Calculated properties

At the r2SCAN level, SrCaRh$_2$In$_4$ intermetallic (No. 38) shows a B$_0$ of 63 GPa. At the r²SCAN+rVV10 with HSE06 band edges level, Cl vacancy in C3H4BN2Cl3 (P-1) (site 2i at 0.26 0.25 0.94) shows a (-/+) transition level above the valence band of 2.86 eV and a (-/+) transition level below the conduction band of 2.83 eV.